DFT results

Formula	Symmetry	System	Functional	Remark	Result	observed
ZrRh6Al5	Cmmm	-	r2SCAN	-	C11 317 GPa; C12 122 GPa; C13 186 GPa; C22 317 GPa; C23 184 GPa; C33 230 GPa	-
ZnTe0.375S0.625/Zn0.3125Mg0.6875S0.75Se0.25 heterojunction, strained to ZnTe0.375S0.625 (001)	-	-	HSE06 + SOC	-	conduction-band offset (Zn0.3125Mg0.6875S0.75Se0.25 minus ZnTe0.375S0.625) 0.137 eV; valence-band offset (ZnTe0.375S0.625 minus Zn0.3125Mg0.6875S0.75Se0.25) 1.461 eV; calculated bandgap of ZnTe0.375S0.625 2.031 eV; calculated bandgap of Zn0.3125Mg0.6875S0.75Se0.25 3.629 eV	-
C17H12BrClN2O	P-1	-	r²SCAN+rVV10	-	N 2p orbital occupancy per atom 3.1; band center ε_2p − E_VBM of occupied N states -4.82 eV; Br 4p orbital occupancy per atom 5.0; band center ε_4p − E_VBM of occupied Br states -2.45 eV; Cl 3p orbital occupancy per atom 5.0; band center ε_3p − E_VBM of occupied Cl states -3.46 eV	-
ZB gallium arsenide	-	complex formed by a Ga-on-As antisite defect and a missing As atom	r2SCAN	Ga_As–v_As(-3) can rearrange into a lower defect; Ga_As–v_As can rearrange into a lower defect; v_As can rearrange into a lower defect	Eb for Ga_As^{-2} + v_As^{-1} → (Ga_As-v_As)^{-3} (isolated defects minus complex) 0.03 eV	-
Bi2MnF11	#15	-	r²SCAN+U	-	F 2p orbital occupancy per atom 5.6; occupied F 2p band center relative to the Fermi level -2.65 eV	-
Ti2TaMo	#216	-	r2SCAN	-	electronic density of states at the Fermi level N(EF) 0.99 per eV per atom	-
LaCoAl4	#63	-	r2SCAN	-	magnitude of the Co quadrupole coupling constant 13.6 MHz; highest ν_NQR(Co) 2.91 MHz	-
NiRh4	#166	-	r2SCAN	-	C11 488 GPa; C12 167 GPa; C13 142 GPa; C33 486 GPa; C44 130 GPa; C14 -34.7 GPa	-
sinoite (disilicon dinitride oxide)	-	B at the O position	r²SCAN with HSE06 band edges	further charges may be stable	ZPL position for electron capture by a center of charge +1 4.20 eV; average phonon energy for electron capture in charge state +1 77 meV; spectral width of the emission at T = 300 K (e⁻ capture, initial q = +1) 0.89 eV	-
Y5Ni2Sn	I4/mcm	-	r2SCAN	-	total ms (with SOC) 0.40 μB per formula unit	-
Cd4LaY	#216	-	PET-MAD-S 1.6 (machine-learned potential)	-	longitudinal wave speed cL in a polycrystal 3.874 km/s; transverse acoustic velocity vT in polycrystalline form 2.344 km/s; Debye temperature from elastic constants 264.8 K	-
Rb2LiNbSe4	#70	-	r²SCAN+rVV10 shifted to the HSE06 gap	-	refractive index along the a axis at 589 nm 2.52; refractive index along the b axis at 589 nm 2.44; refractive index for 589 nm light polarised parallel to the c-axis 2.38	-
hafnium diboride (10-11) on gallium phosphide (110)	-	-	r²SCAN+rVV10	this method failed a lab check: work of separation	work per unit area to separate the interface into two free surfaces 1.91 J/m^2	-
cubic spinel zinc indate	-	O self-interstitial	r²SCAN with HSE06 band edges	-	ZPL position for electron capture by a center of charge +1 1.55 eV; lattice reorganization energy λ (e⁻ capture, initial q = +1) 1.17 eV; average phonon energy for electron capture in charge state +1 83 meV; HR factor S, lower limit (e⁻ capture, charge state +1) 14.0; classical CC-diagram barrier to nonradiative electron trapping by a defect of charge +1 0.03 eV	-
chalcopyrite cadmium tin phosphide	#122	-	PBEsol	-	E_form -0.09 eV/atom	formation enthalpy -89.8 kJ/mol, or -0.233 eV/atom
LaGa(PO4)2	#147	-	r2SCAN	-	energy separation to the next conduction band 0.01 eV; hole effective mass 2.4 m0; valence-band density-of-states effective mass 4.4 m0; hole effective density of states (Nv) at 300 K 2.3e+20 cm^-3; splitting of the top two valence bands 0.00 eV	-
double perovskite Sr2InSbO6	-	-	r2SCAN	-	Sr root mean square displacement (1D RMSD) at 0 K 0.041 angstrom; In root mean square displacement (1D RMSD) at 0 K 0.031 angstrom; Sb root mean square displacement (1D RMSD) at 0 K 0.028 angstrom; O root mean square displacement (1D RMSD) at 0 K 0.059 angstrom	-
CuCrTiS4	#3	-	r2SCAN	-	ΔE_hull 88 meV/atom; crystal binding energy relative to isolated atoms 4.47 eV/atom; crystal density 4.00 g/cc	CuCrTiS4 (spinel, Fd-3m): density 3.93 g/cm³ (X-ray density)
Mg2CdSe3	#9	mobile electrons	r²SCAN + SOC	-	maximum PF/τ at 300 K 1.8 ×10¹⁰ W/(m K² s); maximum PF/τ at 600 K 4.9 ×10¹⁰ W/(m K² s); maximum PF/τ at 900 K 8.8 ×10¹⁰ W/(m K² s)	-
MgAg3In	#14	-	r2SCAN	-	plasma energy 5.41 eV; rms electron group velocity at EF 8.46 ×10⁵ m/s; electrical resistivity times electron MFP 15.5 ×10⁻¹⁶ Ω m²; lowest free-carrier plasma energy 5.05 eV; maximum plasma frequency 5.72 eV; ρ × λ (best axis) 14.2 ×10⁻¹⁶ Ω m²	-
Mo2IrCo2Pt3	#25	-	r2SCAN	-	longitudinal wave speed cL in a polycrystal 5.147 km/s; transverse acoustic velocity vT in polycrystalline form 2.691 km/s; Debye temperature from elastic constants 369.6 K	-
rock-salt cesium iodide(100) slab	-	-	the study of adsorption in HSE06+D4 (starting from r²SCAN+rVV10's structures)	-	CO adsorption energy (HSE06+D4) -0.16 eV	-
Sc4MgAg5	#123	-	r2SCAN	-	rigidity modulus 33.6 GPa; elastic modulus 88.8 GPa; Poisson ratio 0.32; crystal density 6.30 g/cc; bulk modulus (K) 83.7 GPa; A^U 1.2	-
ordered Zn0.75Cd0.25GeAs1.5Sb0.5	#1	-	r2SCAN	-	calculated electronic band gap 0.21 eV	-